Computed values

MgNb2O6 (Amm2) by HSE06 => unit cell volume 306.8 Å³, number of atoms in the cell 18